Simulation summary

Fe1 Mn2 V1 (F4̄3m, #216) by r2SCAN meta-GGA → distance to the convex hull 121 meV per atom, atomization energy per atom 3.95 eV atom⁻¹, DOS at E_F 0.97 per eV per atom, band value of the electronic specific heat coefficient 9.12 mJ/(mol K²), density 6.55 g/cm3
Cu2 Mg1 Y2 (Cmmm, #65) by r2SCAN meta-GGA → distance to the convex hull 0.0 meV per atom, atomization energy per atom 3.78 eV atom⁻¹, DOS at E_F 0.72 per eV per atom, band value of the electronic specific heat coefficient 8.55 mJ/(mol K²), density 4.99 g/cm3
BaAg2In5 (Immm) by r2SCAN meta-GGA → distance to the convex hull 30 meV per atom, atomization energy per atom 2.78 eV atom⁻¹, DOS at E_F 0.33 per eV per atom, band value of the electronic specific heat coefficient 6.16 mJ/(mol K²), density 7.41 g/cm3
Hf1 Sn6 Ta6 (P6/mmm, #191) by r2SCAN meta-GGA → distance to the convex hull 1 meV per atom, atomization energy per atom 5.78 eV atom⁻¹, DOS at E_F 0.39 per eV per atom, band value of the electronic specific heat coefficient 12.0 mJ/(mol K²), density 12.19 g/cm3, DFT+SOC formation energy -0.121 eV atom⁻¹
Zr5TiIr6 (C2/m) by r2SCAN meta-GGA → distance to the convex hull 4 meV per atom, atomization energy per atom 7.30 eV atom⁻¹, DOS at E_F 0.34 per eV per atom, band value of the electronic specific heat coefficient 9.6 mJ/(mol K²), density 12.93 g/cm3, DFT+SOC formation energy -0.970 eV atom⁻¹
MgInAl2 (P4mm) by r2SCAN meta-GGA → distance to the convex hull 119 meV per atom, atomization energy per atom 2.77 eV atom⁻¹, DOS at E_F 0.39 per eV per atom, band value of the electronic specific heat coefficient 3.64 mJ/(mol K²), density 4.09 g/cm3
Ag5 Au4 Sn1 (C2/m, #12) by r2SCAN meta-GGA → distance to the convex hull 66 meV per atom, atomization energy per atom 3.15 eV atom⁻¹, DOS at E_F 0.29 per eV per atom, band value of the electronic specific heat coefficient 6.8 mJ/(mol K²), density 13.31 g/cm3, DFT+SOC formation energy -0.011 eV atom⁻¹
Fe1 Ni14 V1 (P4/mmm, #123) by r2SCAN meta-GGA → distance to the convex hull 32 meV per atom, atomization energy per atom 4.71 eV atom⁻¹, DOS at E_F 1.17 per eV per atom, band value of the electronic specific heat coefficient 44.0 mJ/(mol K²), density 9.00 g/cm3
Pd12 Ta1 Zn3 (P4/mmm, #123) by r2SCAN meta-GGA → distance to the convex hull 49 meV per atom, atomization energy per atom 4.24 eV atom⁻¹, DOS at E_F 0.82 per eV per atom, band value of the electronic specific heat coefficient 30.9 mJ/(mol K²), density 11.66 g/cm3, DFT+SOC formation energy -0.388 eV atom⁻¹
Pd4AuSe (C2/c) by r2SCAN meta-GGA → distance to the convex hull 94 meV per atom, atomization energy per atom 3.81 eV atom⁻¹, DOS at E_F 0.57 per eV per atom, band value of the electronic specific heat coefficient 8.04 mJ/(mol K²), density 11.66 g/cm3, DFT+SOC formation energy -0.083 eV atom⁻¹
Rh3 Sc1 Y2 (Cmmm, #65) by r2SCAN meta-GGA → distance to the convex hull 30 meV per atom, atomization energy per atom 5.68 eV atom⁻¹, DOS at E_F 0.38 per eV per atom, band value of the electronic specific heat coefficient 5.46 mJ/(mol K²), density 7.82 g/cm3
Au3 Ge4 La2 Pt1 (P4̄m2, #115) by r2SCAN meta-GGA → distance to the convex hull 59 meV per atom, atomization energy per atom 4.64 eV atom⁻¹, DOS at E_F 0.43 per eV per atom, band value of the electronic specific heat coefficient 10.2 mJ/(mol K²), density 10.87 g/cm3, DFT+SOC formation energy -0.725 eV atom⁻¹
Al1 Ba1 Sn2 (Cmcm, #63) by r2SCAN meta-GGA → distance to the convex hull 47 meV per atom, atomization energy per atom 3.51 eV atom⁻¹, DOS at E_F 0.37 per eV per atom, band value of the electronic specific heat coefficient 3.48 mJ/(mol K²), density 5.46 g/cm3, DFT+SOC formation energy -0.476 eV atom⁻¹
Y1 Zn4 (Cmcm, #63) by r2SCAN meta-GGA → distance to the convex hull 10 meV per atom, atomization energy per atom 2.36 eV atom⁻¹, DOS at E_F 0.38 per eV per atom, band value of the electronic specific heat coefficient 4.45 mJ/(mol K²), density 6.59 g/cm3
Cs2Zn3GeAs4 (C222) by r2SCAN+rVV10 → distance to the convex hull 0.0 meV per atom, atomization energy per atom 2.73 eV atom⁻¹, DOS at E_F 0.08 per eV per atom, band value of the electronic specific heat coefficient 1.9 mJ/(mol K²), density 5.41 g/cm3
Al3 Y2 (Cmce, #64) by r2SCAN meta-GGA → distance to the convex hull 59 meV per atom, atomization energy per atom 4.28 eV atom⁻¹, DOS at E_F 0.70 per eV per atom, band value of the electronic specific heat coefficient 8.25 mJ/(mol K²), density 3.78 g/cm3
Ag1 Au4 V1 (Pmmm, #47) by r2SCAN meta-GGA → distance to the convex hull 30 meV per atom, atomization energy per atom 3.63 eV atom⁻¹, DOS at E_F 0.44 per eV per atom, band value of the electronic specific heat coefficient 6.30 mJ/(mol K²), density 15.31 g/cm3, DFT+SOC formation energy -0.095 eV atom⁻¹
C2 Mn1 S4 Ta4 (P2/m, #10) by r2SCAN meta-GGA → distance to the convex hull 23 meV per atom, atomization energy per atom 6.67 eV atom⁻¹, DOS at E_F 0.26 per eV per atom, band value of the electronic specific heat coefficient 6.7 mJ/(mol K²), density 9.15 g/cm3, DFT+SOC formation energy -1.019 eV atom⁻¹
Ge7 Ir3 (Im3̄m, #229) by r2SCAN meta-GGA → distance to the convex hull 10 meV per atom, atomization energy per atom 5.08 eV atom⁻¹, DOS at E_F 0.07 per eV per atom, band value of the electronic specific heat coefficient 1.5 mJ/(mol K²), density 10.93 g/cm3, DFT+SOC formation energy -0.216 eV atom⁻¹
B2 La1 Rh1 Ru1 (F222, #22) by r2SCAN meta-GGA → distance to the convex hull 0.0 meV per atom, atomization energy per atom 6.33 eV atom⁻¹, DOS at E_F 0.25 per eV per atom, band value of the electronic specific heat coefficient 2.90 mJ/(mol K²), density 8.00 g/cm3
Cd1 Cr4 Cu1 S8 (F4̄3m, #216) by r2SCAN meta-GGA → distance to the convex hull 24 meV per atom, atomization energy per atom 3.97 eV atom⁻¹, DOS at E_F 0.41 per eV per atom, band value of the electronic specific heat coefficient 13.3 mJ/(mol K²), density 4.16 g/cm3
Pu2 S6 Tl3 Zr1 (C2/m, #12) by r2SCAN+rVV10 → distance to the convex hull 41 meV per atom, atomization energy per atom 4.69 eV atom⁻¹, DOS at E_F 0.44 per eV per atom, band value of the electronic specific heat coefficient 12.4 mJ/(mol K²), density 7.51 g/cm3, DFT+SOC formation energy -1.400 eV atom⁻¹
Y4Ni3Ge8 (Pmm2) by r2SCAN meta-GGA → distance to the convex hull 2 meV per atom, atomization energy per atom 4.83 eV atom⁻¹, DOS at E_F 0.37 per eV per atom, band value of the electronic specific heat coefficient 12.9 mJ/(mol K²), density 6.70 g/cm3
Hf1 Ti1 Zn1 (P4/mmm, #123) by r2SCAN meta-GGA → distance to the convex hull 18 meV per atom, atomization energy per atom 4.35 eV atom⁻¹, DOS at E_F 0.83 per eV per atom, band value of the electronic specific heat coefficient 5.88 mJ/(mol K²), density 9.06 g/cm3, DFT+SOC formation energy -0.176 eV atom⁻¹